At the DFT-r2SCAN level, intermetallic Nb<sub>2</sub>WMn (space group P4/mmm) shows a N(E<sub>F</sub>) including spin-orbit coupling of 0.53 per eV per atom and a binding energy per atom relative to free atoms (SOC included) of 5.85 eV atom⁻¹.
According to r2SCAN+rVV10, tetragonal BaNi<sub>2</sub>As<sub>2</sub> has a hyperbolic window width ΔE of 0.00 eV, a chroma in the L*a*b* color space of 8, a CIE 1976 lightness (L*) of 66, an a* of 3, a b* (yellowness/blueness) of 7 and a plasma energy (minimum over polarisation directions) of 2.84 eV.
At the r2SCAN+U shifted to the HSE06 gap level, the terbium bismuth nickel oxide TbBiNi<sub>2</sub>O<sub>6</sub> (space group R3) (remark: 4f levels left out) shows a calculated energy difference ΔE (absorption onset minus band gap) of 0.36 eV, a direct-transition absorption onset at α = 10 × 10⁴ cm⁻¹ of 3.05 eV, an α at 589 nm (direct transitions only) of 0.00 per μm and an ideal PCE at 0.5 μm absorber thickness (direct transitions only) of 10.6 %.
At the r2SCAN+rVV10 level, the calcium lead bromide Ca<sub>3</sub>PbBr<sub>8</sub> (space group P6<sub>3</sub>mc) shows a calculated electronic band gap of 4.3 eV.
According to DFT-r2SCAN, intermetallic La<sub>2</sub>ScAg<sub>2</sub> (space group P4/mbm) has a silver 4d occupation number per atom of 9.7 and a normalized first moment of the occupied Ag 4d projected density of states about E<sub>F</sub> of -5.33 eV.
At the Eliashberg theory (on r2SCAN's linear response, with PBEsol's spin-orbit correction) level, the magnesium platinum hydride Mg<sub>4</sub>Pt<sub>3</sub>H<sub>5</sub> (space group I4mm) (spin-orbit: if heavy) shows a superconducting critical temperature T<sub>c</sub> (isotropic Migdal–Eliashberg, r2SCAN, with any spin–orbit coupling correction) of 0.0 K, an anisotropic Eliashberg T<sub>c</sub> (r2SCAN, with any spin-orbit correction) of 0.0 K, an electron-phonon mass enhancement parameter λ of 0.25, an Allen–Dynes logarithmic average frequency of 26.8 meV, a Sommerfeld coefficient γ (r2SCAN, SOC-corrected where applicable) of 5.11 mJ/(mol K²) and a λ⟨ω²⟩ (r2SCAN, with any SOC correction) of 1274 meV².
At the DFT-r2SCAN level, intermetallic Ca<sub>2</sub>Cu<sub>2</sub>Ga (space group Immm) shows a λ<sub>ep</sub> of 0.32, a Σλ_ν/λ for the three lowest phonon branches (ν = 1–3) of 36 %, a critical temperature for superconductivity of 0.00 K, a T<sub>c</sub>^aniso of 0.00 K, an electronic specific heat coefficient γ including electron-phonon enhancement of 6.2 mJ/(K² mol of formula units) and a D(E<sub>F</sub>) including both spins of 0.40 per eV per atom.
According to DFT-r2SCAN, intermetallic Zr<sub>2</sub>Fe<sub>3</sub>Ga (space group P6<sub>3</sub>/mmc) has a shear modulus of 75.8 GPa, a tensile modulus of 191 GPa, a Poisson's ratio ν of 0.26, a density of 7.65 g/cc, a bulk modulus under hydrostatic loading of 134 GPa and a universal anisotropic index of 0.27.
According to DFT-HSE06, a random alloy of Zn0.875Cu0.125WO4 (space group P2/c) has a calculated electronic band gap of 3.4 eV.
At the WC level, γ′-TiCo<sub>3</sub> (+1.5% biaxial strain in the (001) plane, other dimensions held) shows a magnetic moment per atom of 0.7 Bohr magnetons per atom.
According to DFT-r2SCAN, the strontium copper oxide SrCu<sub>4</sub>O<sub>3</sub> (space group Cm) has a ΔE<sub>f</sub> of -1.1 eV atom⁻¹.
According to r2SCAN+rVV10, glassy germanium-silicon-antimony-selenium (29 at.% Ge, 13 at.% Si, 19 at.% Sb and 39 at.% Se) (remark: a learned potential made the glass) has a density of 4.61 g/cc.
At the DFT-r2SCAN level, intermetallic ScCoRuAl (space group F-43m) shows a shear modulus of 67.5 GPa, a tensile modulus of 173 GPa, a Poisson's ratio ν of 0.28, a density of 6.80 g/cc, a bulk modulus under hydrostatic loading of 131 GPa and a universal anisotropic index of 0.07.
According to r2SCAN+rVV10, the rubidium lanthanum plutonium chloride RbLaPuCl<sub>6</sub> (space group P-31c) has a m<sub>e</sub>* (DOS) of 19 m₀, an effective conduction band density of states (300 K) of 2e+21 per cm³, a ΔE to next CB (same spin) of 0.00 eV, an energy separation to the opposite-spin conduction band minimum of 0.12 eV, a hole density-of-states effective mass of 25 m₀ and an effective density of states for holes at room temperature of 3.1e+21 per cm³.
According to r2SCAN+U, low-temperature NaTiSi<sub>2</sub>O<sub>6</sub> pyroxene (at 600 K) has a size of cubic forces relative to harmonic forces in per cent for classical thermal motion of 20, a four-phonon percentage of the total scattering rate of heat-carrying phonons of 14 and a Wigner coherence term as a percentage of total κ<sub>L</sub> of 27.
According to r2SCAN+rVV10, Sc4SBr6 (space group Pbam) has a density of states at the Fermi level of 0.32 per eV per atom.
At the DFT-PBEsol level, C15 LuFe2 (space group Fd-3m) shows a V/N of 14 Å³ per atom.
According to DFT-r2SCAN, the scandium indium selenide ScInSe<sub>2</sub> (space group R-3m) has a density of 5.17 g/cc and a cohesion energy of 4.23 eV atom⁻¹.
According to DFT-r2SCAN, the dysprosium cobalt germanide DyCoGe (space group Pnma) has a Bader partial charge averaged over Dy sites of 1.48 e, a Bader partial charge averaged over Co sites of -0.47 e and a Bader partial charge averaged over Ge sites of -1.02 e.
According to r2SCAN+rVV10 and r2SCAN, BiScTe3 (space group R3m) has a Frohlich constant for electrons of 1.31, an electron polaron stabilization energy of 21 meV, an electron polaron mass of 1.5 m₀, a Fröhlich α (holes) of 0.868, a polaron binding energy E<sub>p</sub> (holes) of 14 meV and a hole polaron effective mass of 0.62 m₀.
At the r2SCAN+rVV10 level, Mg<sub>3</sub>ZnS<sub>3</sub>Te (space group Pm) shows a calculated electronic band gap of 2.6 eV.
At the r2SCAN+rVV10 level, C<sub>22</sub>H<sub>28</sub>I<sub>2</sub>N<sub>4</sub>O<sub>2</sub>PtS<sub>2</sub> (space group P-1) shows a principal component of the electric field gradient at the oxygen site of -15.3 ×10²¹ V/m², an EFG asymmetry parameter η at the O site of 0.13, a modulus of the oxygen nuclear quadrupole coupling e²Qq/h of 9.45 MHz, a max. NQR freq. (O) of 2.83 MHz, a principal component of the electric field gradient at the sulfur site of 18.4 ×10²¹ V/m² and an EFG asymmetry parameter η at the S site of 0.36.
According to DFT-r2SCAN, LaSiBO<sub>5</sub> stillwellite (space group P3<sub>1</sub>) has a r2SCAN-BTE κ<sub>l</sub> ∥ a at room temperature of 3.07 W/m-K, a κ<sub>lat</sub>,b (300 K, BTE, r2SCAN) of 3.07 W/m-K, a phonon thermal conductivity along the c axis at room temperature from r2SCAN Boltzmann transport calculations of 5.30 W/m-K, a cutoff MFP giving half of the total lattice thermal conductivity at room temperature by the BTE with the r2SCAN meta-GGA of 31.6 nm, a κ<sub>L</sub> (avg., isotopically pure, 300 K, r2SCAN-BTE) of 3.84 W/m-K and a τ<sub>4ph</sub>⁻¹/τ<sub>tot</sub>⁻¹ for heat-carrying modes (r2SCAN-BTE, T = 300 K) of 6.6 %.
According to PET-OMat-S (machine-learned potential), intermetallic ZrNbAl<sub>4</sub> (space group F-43m) (+0.5% biaxial strain in the (001) plane) has a min. optical phonon freq. at Γ (imag. as negative) of 132.1 1/cm.
According to DFT-r2SCAN, K3Sr(PO4)2 (space group C2/m) has a principal component of the electric field gradient at the strontium site of -3.03 ×10²¹ V/m², an EFG asymmetry parameter η at the Sr site of 0.56, a modulus of the strontium nuclear quadrupole coupling e²Qq/h of 22.3 MHz, a max. NQR freq. (Sr) of 3.62 MHz, a principal component of the electric field gradient at the phosphorus site of 0.81 ×10²¹ V/m² and an EFG asymmetry parameter η at the P site of 0.19.
At the DFT-r2SCAN level, MoNbGe2 (space group P-6m2) (at 5 GPa) shows a reflectance at 589 nm of 40.81 %, a real refractive index (589 nm) of 2.636, an extinction coefficient at 589 nm of 2.143, a real refractive index (193 nm) of 1.863 and an extinction coefficient at 193 nm of 2.112.
At the DFT-r2SCAN level, Hg<sub>3</sub>CrO<sub>4</sub>S<sub>2</sub> (space group P2<sub>1</sub>/c) shows a mercury 5d occupation number per atom of 9.9, a Hg 5d-band center vs. VBM (occupied states) of -5.62 eV, a chromium 3d occupation number per atom of 3.9, a Cr 3d-band center vs. VBM (occupied states) of -3.53 eV, an oxygen 2p occupation number per atom of 4.8 and an O 2p-band center vs. VBM (occupied states) of -2.09 eV.
At the r2SCAN+D3(BJ) level, InAl<sub>3</sub>P<sub>3</sub>Sb (space group P3m1) shows a V/N of 24 Å³ per atom.
At the PET-OMAD-S (machine-learned potential) level, NaCl-type strontia (+1.2% shear strain between [001] and [110]) shows an elastic strain energy of 0.399 meV atom⁻¹ and a σ<sub>shear</sub> of 0.626 GPa.
At the r2SCAN+U level, the radium copper vanadium fluoride Ra<sub>2</sub>Cu<sub>2</sub>VF<sub>12</sub> (space group P-1) shows a magnetic moment per atom of 0.1 Bohr magnetons per atom.
According to DFT-PBEsol, MgZr2Au3 (space group P4/mmm) (on the lattice of MgTi2Au3) has a min. optical phonon freq. at Γ (imag. as negative) of 75.10 1/cm.
According to r2SCAN with HSE06 band edges, the point defect W<sub>Si</sub> in c-silicon (in the growth that favours it most) (remark: further charges may be stable) has a formation energy ΔE<sub>f</sub> with the Fermi level at the center of the bandgap of 4.54 eV.